Simulation summary

compound, space group, theory, result
InSb3Se6, P21/m, r2SCAN+rVV10 shifted to the HSE06 gap, n at 589 nm along the indicatrix axis 42° from the crystallographic c axis 3.86; refractive index at 589 nm in a direction 41° from the a axis 4.34; index of refraction for b-polarized light (589 nm) 4.67
SrGaNpO6, P-31c, r2SCAN shifted to the HSE06 gap, ordinary-ray index of refraction at a wavelength of 589 nm 2.17; refractive index along the c axis at 589 nm 2.01
ClIOU, R3m, r2SCAN+rVV10 shifted to the HSE06 gap, ordinary-ray index of refraction at a wavelength of 589 nm 2.83; refractive index along the c axis at 589 nm 2.40
CdCl6InNa, P-31c, r2SCAN+rVV10 shifted to the HSE06 gap, ordinary-ray index of refraction at a wavelength of 589 nm 1.81; refractive index along the c axis at 589 nm 1.79